Computed values

Crystal & Symmetry & Theory & Result \\
\hline
Ti5InBi2 & I4/mcm, No. 140 & r²SCAN & unscreened plasma frequency 2.03 eV; rms electron group velocity at E_F 1.98 ×10⁵ m/s; ρ·λ 26.5 ×10⁻¹⁶ Ω m²; smallest intraband plasma frequency 1.36 eV; ω_p,max 2.94 eV; electrical resistivity times electron mean free path (ρ·λ) for transport along the best axis 14.0 ×10⁻¹⁶ Ω m² \\
PrPdGa & Pnma, No. 62 & r²SCAN & unscreened plasma frequency 3.12 eV; rms electron group velocity at E_F 3.63 ×10⁵ m/s; ρ·λ 20.1 ×10⁻¹⁶ Ω m²; smallest intraband plasma frequency 2.71 eV; ω_p,max 3.38 eV; electrical resistivity times electron mean free path (ρ·λ) for transport along the best axis 17.1 ×10⁻¹⁶ Ω m² \\
Ca4PtAu & C2/c, No. 15 & r²SCAN & unscreened plasma frequency 2.93 eV; rms electron group velocity at E_F 4.30 ×10⁵ m/s; ρ·λ 26.4 ×10⁻¹⁶ Ω m²; smallest intraband plasma frequency 2.46 eV; ω_p,max 3.51 eV; electrical resistivity times electron mean free path (ρ·λ) for transport along the best axis 19.2 ×10⁻¹⁶ Ω m² \\
FeV2S4 & C2/m, No. 12 & r²SCAN & unscreened plasma frequency 0.78 eV; rms electron group velocity at E_F 1.75 ×10⁵ m/s; ρ·λ 156 ×10⁻¹⁶ Ω m²; smallest intraband plasma frequency 0.39 eV; ω_p,max 1.18 eV; electrical resistivity times electron mean free path (ρ·λ) for transport along the best axis 73.4 ×10⁻¹⁶ Ω m² \\
Nb6VRu & I4/mmm, No. 139 & r²SCAN & unscreened plasma frequency 5.50 eV; rms electron group velocity at E_F 5.05 ×10⁵ m/s; ρ·λ 8.70 ×10⁻¹⁶ Ω m²; smallest intraband plasma frequency 4.15 eV; ω_p,max 6.06 eV; electrical resistivity times electron mean free path (ρ·λ) for transport along the best axis 7.17 ×10⁻¹⁶ Ω m² \\
BiP5 & P2_1/m, No. 11 & r²SCAN & unscreened plasma frequency 0.54 eV; rms electron group velocity at E_F 3.13 ×10⁵ m/s; ρ·λ 555 ×10⁻¹⁶ Ω m²; smallest intraband plasma frequency 0.38 eV; ω_p,max 0.69 eV; electrical resistivity times electron mean free path (ρ·λ) for transport along the best axis 365 ×10⁻¹⁶ Ω m² \\
Hf10RuSb5 & I422, No. 97 & r²SCAN & unscreened plasma frequency 2.19 eV; rms electron group velocity at E_F 2.90 ×10⁵ m/s; ρ·λ 32.5 ×10⁻¹⁶ Ω m²; smallest intraband plasma frequency 1.52 eV; ω_p,max 3.12 eV; electrical resistivity times electron mean free path (ρ·λ) for transport along the best axis 17.0 ×10⁻¹⁶ Ω m² \\
Ca2Ru2Ga2C & C2/m, No. 12 & r²SCAN & unscreened plasma frequency 3.18 eV; rms electron group velocity at E_F 3.49 ×10⁵ m/s; ρ·λ 18.2 ×10⁻¹⁶ Ω m²; smallest intraband plasma frequency 2.36 eV; ω_p,max 3.53 eV; electrical resistivity times electron mean free path (ρ·λ) for transport along the best axis 14.7 ×10⁻¹⁶ Ω m² \\
Mn2Co2GaGe & Pmc2_1, No. 26 & r²SCAN & unscreened plasma frequency 4.01 eV; rms electron group velocity at E_F 4.11 ×10⁵ m/s; ρ·λ 14.3 ×10⁻¹⁶ Ω m²; smallest intraband plasma frequency 3.74 eV; ω_p,max 4.30 eV; electrical resistivity times electron mean free path (ρ·λ) for transport along the best axis 10.6 ×10⁻¹⁶ Ω m² \\
Ti5FeSb2 & I4/mcm & r²SCAN & unscreened plasma frequency 2.54 eV; rms electron group velocity at E_F 2.17 ×10⁵ m/s; ρ·λ 18.7 ×10⁻¹⁶ Ω m²; smallest intraband plasma frequency 2.08 eV; ω_p,max 3.26 eV; electrical resistivity times electron mean free path (ρ·λ) for transport along the best axis 11.9 ×10⁻¹⁶ Ω m² \\
SrCa3Ag8 & R3m, No. 160 & r²SCAN & unscreened plasma frequency 4.10 eV; rms electron group velocity at E_F 4.91 ×10⁵ m/s; ρ·λ 16.7 ×10⁻¹⁶ Ω m²; smallest intraband plasma frequency 3.99 eV; ω_p,max 4.32 eV; electrical resistivity times electron mean free path (ρ·λ) for transport along the best axis 16.1 ×10⁻¹⁶ Ω m² \\
ZrRuB4 & Cmmm & r²SCAN & unscreened plasma frequency 4.20 eV; rms electron group velocity at E_F 4.95 ×10⁵ m/s; ρ·λ 15.0 ×10⁻¹⁶ Ω m²; smallest intraband plasma frequency 3.74 eV; ω_p,max 4.84 eV; electrical resistivity times electron mean free path (ρ·λ) for transport along the best axis 11.6 ×10⁻¹⁶ Ω m² \\
Ca2NiPd4Ge3 & P-4m2, No. 115 & r²SCAN & unscreened plasma frequency 4.15 eV; rms electron group velocity at E_F 4.47 ×10⁵ m/s; ρ·λ 13.3 ×10⁻¹⁶ Ω m²; smallest intraband plasma frequency 2.70 eV; ω_p,max 4.71 eV; electrical resistivity times electron mean free path (ρ·λ) for transport along the best axis 10.5 ×10⁻¹⁶ Ω m² \\
Ca3Au2Ge & Cmmm, No. 65 & r²SCAN & unscreened plasma frequency 4.23 eV; rms electron group velocity at E_F 6.25 ×10⁵ m/s; ρ·λ 18.6 ×10⁻¹⁶ Ω m²; smallest intraband plasma frequency 3.12 eV; ω_p,max 4.81 eV; electrical resistivity times electron mean free path (ρ·λ) for transport along the best axis 15.2 ×10⁻¹⁶ Ω m² \\
Sc2OsRh & Fm-3m, No. 225 & r²SCAN & unscreened plasma frequency 6.77 eV; rms electron group velocity at E_F 7.84 ×10⁵ m/s; ρ·λ 8.74 ×10⁻¹⁶ Ω m² \\
Ni2CoSe4 & P-1, No. 2 & r²SCAN & unscreened plasma frequency 2.13 eV; rms electron group velocity at E_F 2.78 ×10⁵ m/s; ρ·λ 32.8 ×10⁻¹⁶ Ω m²; smallest intraband plasma frequency 1.64 eV; ω_p,max 2.47 eV; electrical resistivity times electron mean free path (ρ·λ) for transport along the best axis 26.1 ×10⁻¹⁶ Ω m² \\